Computed values

r2SCAN gives triclinic NbSi23O48 [P1] (remark: the magnetic order is undecided) a largest atomic moment of 0.38 μB, a magnetisation of 0.01 T and a lead of parallel spins over the best other order of 0.0 meV per magnetic atom.